First-principles data

| Formula | Symmetry | Theory | Remark | Result |
|---|---|---|---|---|
| silicon carbide | P-6m2, no. 187 | PBE | - | cell volume (Z = 1) 18.28 Å³ |
| Hf2Ga3Al | Cmmm, no. 65 | r²SCAN | - | unit-cell volume 206.5 Å³; number of atoms in the cell 12 |
| CeLi2Au3 | P4/mmm, no. 123 | PBEsol+U | - | cell volume (6 atoms) 102.7 Å³ |
| Ruddlesden-Popper Ba2ZrO4 | - | PET-OMat-S (machine-learned potential) | - | unit-cell volume 243.4 Å³; number of formula units Z 2 |
| CsRbLi2Te2 | P4mm | PBEsol | - | volume of the unit cell 196.5 Å³; number of formula units Z 1 |
| SnTeS4 | C2/m | PET-OMAD-S+D3(BJ) (machine-learned potential) | - | unit cell volume (12 atoms) 258.9 Å³ |
| γ''-NbNi3 | I4/mmm | LDA | - | volume of the conventional unit cell (8 atoms) 92.56 Å³ |
| In3GaNAs3 | R3m, no. 160 | r²SCAN | - | unit cell volume (hexagonal axes, Z = 3) 579.8 Å³; volume per atom 24.16 Å³ |
| SnGeC2 | Cmmm, no. 65 | SOGGA11 | - | unit cell volume (16 atoms) 231.9 Å³; volume per atom 14.49 Å³ |
| NaCaAlF6 | P-31c, no. 163 | r²SCAN | - | cell volume (Z = 2) 227.5 Å³; volume per atom 12.64 Å³ |
| NaLiAg2In4S8 | C2, no. 5 | CHGNet 0.3.0+D3(BJ) (machine-learned potential) | - | volume of the conventional unit cell 767.0 Å³; number of formula units Z 2 |
| ScIn2AlO6 | R3, no. 146 | SevenNet-l3i5 (machine-learned potential) | - | cell volume V (hexagonal axes) 350.4 Å³; number of atoms in the cell 30 |
| Ti2Pt2GeSi | R3m, no. 160 | PBEsol | - | unit cell volume (hexagonal axes) 304.9 Å³; number of formula units Z 3 |
| DyCuIn | P-62m | r²SCAN | - | cell volume V 186.3 Å³; number of atoms in the cell 9 |
| SnCu | R-3m | PBE | - | volume of the conventional unit cell (hexagonal axes) 119.6 Å³; number of atoms in the cell 6 |
| C12H15ClN2OS | P-1 | r2SCAN+rVV10 | - | cell volume V (Z = 2) 633.0 Å³; volume per atom 9.890 Å³ |
| thorium nitride iodide | P4/nmm, no. 129 | rev-vdW-DF2 | - | unit cell volume (Z = 2) 155.6 Å³ |
| CdHg3S4 | P3m1, no. 156 | PBE | - | unit cell volume 213.2 Å³; number of atoms in the cell 8 |
| GdCuPb | P63mc, no. 186 | r²SCAN | - | conventional cell volume 137.0 Å³; number of formula units Z 2 |
| ZrTaNb4N6 | C2/m, no. 12 | PET-OMat-S (machine-learned potential) | - | conventional cell volume (24 atoms) 269.0 Å³ |
| LaAl | Cmcm, no. 63 | HSE12s | - | conventional cell volume 429.1 Å³; number of atoms in the cell 16 |
| In6PuO12 | R-3, no. 148 | r2SCAN+U | - | cell volume (hexagonal axes) 729.6 Å³; number of atoms in the cell 57 |
| Cd7S2Se2Te3 | C2/m, no. 12 | r²SCAN | - | volume of the conventional unit cell 685.1 Å³; number of formula units Z 2; volume per atom 24.47 Å³ |
| K3MnInCl6 | R-3m, no. 166 | r2SCAN+U+rVV10 | - | conventional cell volume (hexagonal axes) 1027 Å³; number of atoms in the cell 33; volume per atom 31.11 Å³ |
| Ta2W5 | R-3m, no. 166 | r2SCAN+SOC | - | conventional cell volume (hexagonal axes) 344.1 Å³; number of formula units Z 3; volume per atom 16.38 Å³ |
| Mo3Ir | P-6m2 | PBEsol | - | unit cell volume (Z = 1) 60.32 Å³ |
| Mg6Zn2N | Fm-3m, no. 225 | HSE06 | - | unit cell volume (Z = 4) 638.5 Å³ |
| Be3HgS3Se | R3m, no. 160 | PBEsol | - | cell volume V (hexagonal axes) 411.0 Å³; number of atoms in the cell 24 |
| ZrTiS4 | P21212 | PBE | - | volume of the conventional unit cell 253.7 Å³; number of atoms in the cell 12; volume per atom 21.14 Å³ |
| MnNiP | P-62m, no. 189 | SevenNet-0 (machine-learned potential) | - | unit cell volume (9 atoms) 102.5 Å³ |
| Mg2NbIn | P4/mmm, no. 123 | PBEsol | - | conventional cell volume (Z = 1) 76.84 Å³ |
| YZrFeAl3 | R3m, no. 160 | HSE06 | doubtful | cell volume (hexagonal axes, Z = 3) 334.8 Å³ |